Simulation summary

[r2SCAN+rVV10] monoclinic PtTiTe2 (P21/c, #14): energy cost of exfoliation per unit area (ΔE_exf) = 21.8 meV/Å², exfoliation energy per atom = 73 meV/atom, monolayer ionization energy = 4.94 eV
[r2SCAN with HSE06 band edges] zinc-blende BP (F-43m), P vacancy, in the growth that favours it most (remark: further charges may be stable): charge-state +1 formation energy (EF at the VB maximum) = 4.03 eV, charge-state 0 formation energy (EF at the VB maximum) = 5.00 eV, charge-state -1 formation energy (EF at the VB maximum) = 5.79 eV, charge-state -2 formation energy (EF at the VB maximum) = 7.29 eV, charge-state -3 formation energy (EF at the VB maximum) = 9.67 eV
[r2SCAN+rVV10] I-42d CuAlSe2(103) with a Cm AlGa3N4(010) [wurtzite (11-20)] overlayer: ideal work of separation (W_sep) = 1.10 J m⁻², closest atomic contact across the interface = 1.86 Å, potential step due to the interface dipole = -1.32 eV
[DFT-PBEsol] tetragonal La2CoPd3Ge4 (P4mm, #99), Y replacing La (Y_La) (18-fold site), substituted fraction x = 1/8: ΔE_sub = 0.08 eV
[SOGGA] orthorhombic Sc6Cu5Zn (Cmmm, #65), Hf replacing Sc (Hf_Sc) (next to 7 Cu, 6 Sc and 1 Zn), substituted fraction x = 1/18: electronic density of states near the Fermi level (within about 0.4 eV) = 0.891 states/eV per atom
[r2SCAN+U] tetragonal FeRhNbO6 (P42nm, #102): density = 5.86 g/cm³
[r2SCAN+DMFT at 600 K with a fixed double counting] tetragonal Mo2MnB2 (P4/mbm, #127): magnetic-ion contribution to the states at the poorer edge of the DMFT gap (0 if there is no gap or a wide band sets it) = 0.00 %, DMFT lasting moment m averaged over the Mn sites = 1.84 μ_B
[r2SCAN+U] monoclinic CaLaFeVO6 (Pc, #7), neutral Fe-site vacancy (v_Fe), iron chemical potential at its upper limit: change in net magnetic moment = 4 μ_B
[DFT-r2SCAN] IrB3 (P63/mmc): volume = 8.5 A^3/atom
[PET-OMat-S (machine-learned potential)] tetragonal AgAl2AsSe2 (I-4m2, #119): lowest ω_opt(Γ) (< 0 if imaginary) = 44.88 cm⁻¹
[r2SCAN+rVV10 shifted to the HSE06 gap] rhombohedral SrAl2Sb2 (R-3m, #166): theoretical onset–gap separation (E_onset − E_gap) = 1.11 eV, photon energy at which the direct absorption coefficient reaches 10 μm⁻¹ = 2.09 eV, optical absorption coefficient for vertical transitions at a wavelength of 589 nm = 10 per μm, ideal solar cell efficiency η (thickness L = 0.5 μm, direct absorption) = 2.6 %
[PET-MAD-S 1.6 (machine-learned potential)] hexagonal Li2Ba2SbBi (P-6m2, #187): enthalpy of formation = -1.09 eV/atom
[r2SCAN+rVV10 with HSE06 band edges] orthorhombic ordered Hg0.5Cd0.5Te (Pmn21, #31), native Cd interstitial (Cd_i) (remark: further charges may be stable): (+1/+2) thermodynamic transition level above the valence band edge = 0.45 eV, (+1/+2) thermodynamic transition level below the conduction band edge = 0.26 eV
[DFT-HSE06] ScPd2Ga4 (R-3m), -2% uniaxial strain along [11-20]: theoretical band gap = 0.00 eV
[DFT-r2SCAN] rhombohedral ordered In0.5Al2.5N2As (R3, #146), +2.4% (0001) biaxial strain: lowest ω_opt(Γ) (< 0 if imaginary) = 86.88 cm⁻¹, average high-frequency dielectric constant = 6.416, static refractive index n(0) averaged over directions = 2.533
[HISS] trigonal Ti4In2CO (P-3m1, #164): theoretical band gap = 0.00 eV
[PET-MAD-S 1.6 (machine-learned potential)] Cd3CaO4 (Cmmm), -0.5% biaxial strain in the (001) plane: total energy per atom referenced to zero strain = 0.422 meV/atom, direction-averaged in-plane stress σip (positive for tension) = -1.056 GPa
[DFT-r2SCAN] triclinic MgMo3S4 (P-1, #2): rigidity modulus = 50.1 GPa, elastic modulus = 127 GPa, Poisson's ratio = 0.27, density = 5.15 g/cm³, hydrostatic bulk modulus = 91.5 GPa, Ranganathan–Ostoja-Starzewski anisotropy index = 0.87
[DFT-HSE06] I-42d ZnSiAs2(101) on I-42d ZnGeAs2(101), fit 2 (remark: not checked against measurements): valence-band edge of the film above that of the substrate = -0.24 eV, conduction-band edge of the film above that of the substrate = 0.41 eV
[DFT-r2SCAN] IrSn4 (Ccce): Re εr at 633 nm wavelength = 5.2, ε2 at 633 nm = 27
[DFT-r2SCAN] tetragonal NaMg4V3O12 (I-42d, #122): high-frequency dielectric constant = 3.46, ε_ion = 5.27, real part of the refractive index = 1.86, optical anisotropy Δn = 0.072, sub-gap reflectivity R = 0.090, αe = 24.3 Å³ per formula unit
[DFT-HSE06] diamond cubic Si (Fd-3m, #227), Ge–vacancy pair (Ge_Si–V_Si) (remark: the host may rearrange around Ge_Si–v_Si(-2); the host may rearrange around v_Si(-2)): complex binding energy for Ge_Si^0 + V_Si^-2 -> (Ge_Si-V_Si)^-2 (positive = bound) = 0.18 eV
[DFT-HSE06] tetragonal V2CuGa (P4/mmm, #123): lowest ω_opt(Γ) (< 0 if imaginary) = 189.5 cm⁻¹
[DFT-r2SCAN] cubic RhIrAl2 (Fm-3m, #225): interband contribution to ε2 at 0.5 eV = 23, interband contribution to ε2 at 0.75 eV = 27, interband contribution to ε2 at 1 eV = 25, interband contribution to ε2 at 1.25 eV = 23, interband contribution to ε2 at 1.5 eV = 20, interband contribution to ε2 at 2 eV = 15